| Compound | Space group | System | Method | Remark | Result |
|---|---|---|---|---|---|
| Ga₂AlPAs₂ | I4̄m2 | - | GFN1-xTB (tight binding) | - | elastic constant C44 39.10 GPa; Voigt-Reuss-Hill Poisson ratio ν_VRH 0.288; estimated Vickers hardness (empirical correlation) 4.734 GPa; longitudinal sound velocity vl (polycrystalline) 4.981 km s⁻¹; isotropic aggregate VS 2.719 km s⁻¹; Debye temperature derived from elastic moduli 319.0 K |
| CuMg₂GaSe₄ | I4̄2m | - | r²SCAN shifted to the HSE06 gap | - | refractive index perpendicular to the c axis at 589 nm 2.64; c-axis refractive index at 589 nm 2.53 |
| K₂CuAsS₄ | Fddd | - | HSE06 hybrid DFT | - | calculated Eg 1.99 eV |
| Rb4Pt2AsP | Amm2 | - | r²SCAN+rVV10 | - | distance between the nearest platinum and phosphorus atoms 2.29 angstrom; distance between the nearest platinum and arsenic atoms 2.46 angstrom; distance between the nearest rubidium and phosphorus atoms 3.40 angstrom; distance between the nearest rubidium and arsenic atoms 3.45 angstrom |
| Ca2NpS4 | Pbam | - | r2SCAN meta-GGA | - | Np 6d electron count per atom (filled states) 2.3; Np 5f electron count per atom (filled states) 3.9; VBM-referenced center of mass of the occupied Np 5f partial DOS -0.97 eV; S 3p electron count per atom (filled states) 4.9; VBM-referenced center of mass of the occupied S 3p partial DOS -2.35 eV |
| TiZn₇ | Fm3̄m | - | PET-OMAD-S (machine-learned potential) | - | lowest optical-branch frequency at the BZ center (negative for an imaginary mode) 43.78 cm-1 |
| hedenbergite (CaFeSi₂O₆) | - | - | optB86b-vdW | - | elastic constant C33 244 GPa; elastic constant C44 47.8 GPa; elastic constant C66 67.9 GPa |
| Ba₂MgAl₂As₄ | C2/m | (001)-oriented surface, Ba termination above As, from the bulk band edges | HSE06 hybrid DFT | The ionisation energy lies outside the usual range, so it may be wrong | surface electron affinity 0.72 eV |
| ordered Ga₀.₅Al₀.₅N | P3m1 | p-type conduction | HSE06 + spin-orbit coupling | - | Seebeck coefficient (1e+18 cm⁻³ doping, 900 K) 780 μV/K; Seebeck coefficient (1e+19 cm⁻³ doping, 900 K) 582 μV/K; Seebeck coefficient (1e+20 cm⁻³ doping, 900 K) 385 μV/K; Seebeck coefficient (1e+21 cm⁻³ doping, 900 K) 199 μV/K |
| V₂Ni₉Ag | P4/mmm | - | r2SCAN meta-GGA | - | V-site Vzz 0.26 ×10²¹ V/m²; electric field gradient asymmetry η at the vanadium nucleus 0.00; magnitude of e²qQ/h at the V site 0.326 MHz; highest NQR transition frequency for V 0.070 MHz; Ag-site Vzz 0.29 ×10²¹ V/m²; electric field gradient asymmetry η at the silver nucleus 0.00 |
| ordered Mg₀.₅Zn₀.₅MoO₄ | P2 | [010], [001] shear strain component = +2.25% | GGA-PBEsol | doubtful | hole effective mass (harmonic mean over directions) 2.309 m₀ |
| MoRu₆Al₅ | Immm | (100)-oriented surface, MoRu₆Al₅ termination above MoRu₆Al₅ | r2SCAN meta-GGA | - | surface energy γ 2.54 J/m^2 |
| RhSbS | P2₁3 | - | GW (G0W0 from r²SCAN) | - | spectral weight of the quasiparticle peak at the VBM 0.76; QP weight at the CBM 0.75 |
| Rb₈As₂Te | Immm | - | r²SCAN+rVV10 | - | distance between the nearest rubidium and arsenic atoms 3.52 angstrom; nearest-neighbour Rb–Rb distance 3.59 angstrom; distance between the nearest rubidium and tellurium atoms 3.67 angstrom |
| MgIn2Se4 | I-42m | - | HISS | - | lowest optical-branch frequency at the BZ center (negative for an imaginary mode) 68.92 cm-1 |
| SrLaInO₄ | Pca2₁ | N replacing O, 4a site at x = 0.03, y = 0.95, z = 0.69, growth conditions giving the lowest defect formation energy | r²SCAN with HSE06 band edges | further charges may be stable | formation energy with the Fermi level at midgap 2.56 eV |